Simulation summary

compound	symmetry	theory	remark	energy of the lowest plasmon for the best-conducting or the mean polarisation [eV]
FeSn2	I4/mcm	r²SCAN, for the best-conducting or the mean polarisation	above a zero of ε1 at 0.34 eV that is too damped to count	15.14
tetragonal Nb₃As	P4₂/n, tetragonal	r²SCAN, for the best-conducting or the mean polarisation	above a zero of ε1 at 1.38 eV that is too damped to count	21.35
orthorhombic TiHf₂N	Immm, orthorhombic	r²SCAN, for the best-conducting or the mean polarisation	above a zero of ε1 at 1.42 eV that is too damped to count	17.40
rhombohedral Sn₅Hf₃S₁₂	R-3m, rhombohedral	r²SCAN+rVV10, for the best-conducting or the mean polarisation	above a zero of ε1 at 1.33 eV that is too damped to count	19.00